Calculations on a random alloy of Mg1.238Pd0.762Si (Fm-3m) with r²SCAN (remark: The cell didn't keep the structure that is given, since its atoms moved up to 1.2 Å from their sites, so its values are those of a distorted form) yield an average length of the magnesium–silicon bonds in this structure of 2.76 Å and an average length of the palladium–silicon bonds in this structure of 2.60 Å.